Calculated properties

Sc4Ti3WN8 (space group R-3m) was studied in DFT-r2SCAN, where its electronic density of states at the Fermi level N(EF) equals 0.34 per eV per atom.